PBEsol predicts that CdSn4S5 (I4/mmm) has a cell volume V of 462.4 Å³ and a number of formula units Z of 2.
BEEF-vdW predicts that HfZrMoIr (F-43m) has a cell volume V (Z = 4) of 287.3 Å³.